Simulation summary

[r2SCAN meta-GGA] BaIn₂ (Fd3̄m): volume of the unit cell = 748.2 Å³, number of atoms in the cell = 24
[DFT-LDA] ZnGe₂SnO₅ (P3m1): volume of the unit cell = 122.0 Å³, number of formula units Z = 1
[GGA-PBE] BeO (beryllium oxide) (P6₃/mmc): volume of the unit cell (4 atoms) = 38.36 Å³
[r2SCAN+rVV10] Cd₃Zn₂TeSe₄ (Imm2): volume of the unit cell = 536.8 Å³, number of formula units Z = 2
[r2SCAN meta-GGA] MnPd₈ (I4/mmm): volume of the unit cell (Z = 2) = 268.2 Å³
[r2SCANh] SrMg4Hg3Si8P16 (I-4): volume of the unit cell = 1372 Å³, number of formula units Z = 2
[r2SCAN meta-GGA] K2SnTeO6 (R3): volume of the unit cell (hexagonal axes) = 464.7 Å³, number of formula units Z = 3
[HSE06 hybrid DFT] Li₂Ga₂Se₃Te (C2): volume of the unit cell = 398.3 Å³, number of formula units Z = 2, volume per atom = 24.89 Å³
[GGA-PBEsol] La₆RuSn₂ (P6̄2m): volume of the unit cell = 266.6 Å³, number of atoms in the cell = 9
[GGA-PBEsol] MgCd₃Pb₂O₈ (R3̄m): volume of the unit cell (hexagonal axes) = 584.4 Å³, number of atoms in the cell = 42
[r2SCAN+rVV10] LiBaBi (P6̄m2): volume of the unit cell (Z = 1) = 99.78 Å³
[r2SCAN+U] Cu₂NiTeO₆ (Ibca): volume of the unit cell (Z = 8) = 871.2 Å³
[r2SCAN meta-GGA] Nb₈C (C2/m): volume of the unit cell (Z = 16) = 2409 Å³
[GGA-PBEsol] NbO₂ (niobium dioxide) (P2₁/c): volume of the unit cell (12 atoms) = 138.0 Å³, volume per atom = 11.50 Å³
[vdW-DF3-opt2] AuSn₂ (Fm3̄m): volume of the unit cell (12 atoms) = 308.3 Å³, volume per atom = 25.69 Å³
[SevenNet-l3i5 (machine-learned potential)] Cr₈Co (I4/mmm): volume of the unit cell (Z = 2) = 207.8 Å³
[PBE+D4] bismuth-IV: volume of the unit cell = 495.2 Å³, number of atoms in the cell = 16
[DFT-LDA] Ir₂FeSn (Fm3̄m): volume of the unit cell (16 atoms) = 233.0 Å³
[HSE06 hybrid DFT] Cd₂Al₃InO₈ (R3̄m): volume of the unit cell (hexagonal axes) = 470.6 Å³, number of atoms in the cell = 42, volume per atom = 11.21 Å³
[revPBE+D3] rock-salt TiC (Fm-3m): volume of the unit cell = 77.84 Å³, number of atoms in the cell = 8, volume per atom = 9.730 Å³
[r2SCAN meta-GGA] CsTaWN₄ (P6₃): volume of the unit cell (14 atoms) = 301.3 Å³
[r2SCAN meta-GGA] Tl₄PbTe₃ (I4/mcm): volume of the unit cell (32 atoms) = 1069 Å³
[HISS] FeMnPtPd₂Ni₃ (Pm) (remark: doubtful: the cell isn't fully relaxed): volume of the unit cell = 113.5 Å³, number of atoms in the cell = 8
[r2SCAN meta-GGA] YAlC (Cmcm): volume of the unit cell (12 atoms) = 196.7 Å³